Q: What does HSE06 give for monoclinic B₆NbV (space group Cm, monoclinic)?
A: The cell volume V is 132.8 Å³, the number of formula units Z is 2 and the volume per atom is 8.298 Å³.

Task: estimate the r2SCAN result for cubic AlOs₂Zr (space group Fm-3m, cubic).
Answer: cell volume V (16 atoms) 249.3 Å³ and volume per atom 15.58 Å³